At the r2SCAN level, KZr10O2N9 (R-3m) shows a volume of the conventional unit cell (hexagonal axes) of 821.7 Å³ and a number of formula units Z of 3.

At the r2SCAN+SOC level, PbIrZr (No. 189) shows a unit-cell volume (Z = 3) of 180.3 Å³ and a volume per atom of 20.03 Å³.